DFT results

r2SCAN with HSE06 band edges run on Ba2LaNbO6 [C2/m], N on O's site, site 8j at 0.04 0.27 0.32, in the growth that favours it most (remark: further charges may be stable) finished: formation energy for E_F in the middle of the band gap = 1.82 eV
r2SCAN run on hexagonal intermetallic Sm3Lu [No. 194] (remark: 4f moments left out) finished: site magnetic moment (max.) = 0.20 μB, magnetisation μ_0M = 0.00 T, abs(P(E_F)) = 0.00 %, energy advantage of parallel spin alignment over the best alternative arrangement = -5 meV per magnetic atom
MACE-MPA-0 (machine-learned potential) run on orthorhombic ordered W0.5Mo0.5Rh [No. 25] finished: lowest Γ-point phonon frequency excluding acoustic modes (imaginary reported as negative) = 91.13 cm^-1
r2SCAN+rVV10 run on orthorhombic AuNaPo [No. 62] finished: electric field gradient V_zz at Na = 0.195 ×10²¹ V/m², Na quadrupolar asymmetry parameter η_Q = 0.94, modulus of the sodium nuclear quadrupole coupling e²Qq/h = 0.491 MHz, highest pure quadrupole resonance frequency of sodium = 0.280 MHz, electric field gradient V_zz at Po = -80.7 ×10²¹ V/m², Po quadrupolar asymmetry parameter η_Q = 0.88
r2SCAN with HSE06 band edges run on rutile (TiO2), Ni_Ti defect (remark: further charges may be stable) finished: free-to-bound emission linewidth at room temperature (electron capture in charge state -1) = 0.66 eV
r2SCAN+rVV10 run on orthorhombic AsO2 [No. 62], at 300 K finished: median group velocity v_g of the heat carriers in the most thermally resistive direction = 1.8 km s⁻¹, median phonon lifetime (heat-carrying modes, minimum-κ direction) = 12 ps
rVV10 run on orthorhombic intermetallic NbPt2 [No. 71], -1.6% biaxial strain in the (001) plane finished: DOS within ~0.2 eV of E_F = 0.555 states/eV per atom, mean magnitude of the group velocity on the Fermi surface = 6.028 10⁵ m/s, strain energy per atom = 11.86 meV/atom, mean in-plane stress (negative in compression) = -7.164 GPa
r2SCAN+rVV10 run on monoclinic SbCl5 [No. 14] finished: calculated VBM–CBM gap = 2.05 eV
r2SCAN run on Lu0.5Bi1.5Ru2O7 [Fd-3m], random alloy finished: mean absolute spin magnetic moment within Ru atomic spheres = 0.99 μB
r2SCAN run on orthorhombic ordered W0.5Mo0.5Ni3 [No. 25] finished: DOS(E_F) (with SOC) = 0.68 per eV per atom
r2SCAN+U run on KUSi2O7 [P4/mbm] finished: shear modulus G = 48.6 GPa, Young modulus = 127 GPa, Poisson ratio (ν) = 0.31, calculated density = 4.22 g cm⁻³, bulk modulus = 110 GPa, universal anisotropy factor A_U = 0.99
r2SCAN+U run on orthorhombic copper cobalt iron oxide CuCo2FeO5 [No. 63] finished: calculated density = 5.33 g cm⁻³, energy relative to competing phases = 230 meV/atom